[r2SCAN+rVV10] VPtTe₂ (#14): energy above the convex hull = 155 meV atom⁻¹, atomization energy per atom = 4.40 eV/atom, D(EF) = 0.35 per eV per atom, band value of the electronic specific heat coefficient = 3.32 mJ/(mol K²), density = 8.76 g/cm^3, formation energy with SOC = -0.365 eV/atom